Simulation summary

With PBEsol, we obtain for tetragonal FeGaPt2 (I4/mmm) (+2% axial strain along [001] at fixed cross-section) an orbital magnetic moment μ_L of the most magnetic species of 0.028 Bohr magnetons, an energy difference ΔE with respect to the unstrained lattice of 4.649 meV/atom and an applied uniaxial stress (σ > 0 for tension) of 5.595 GPa.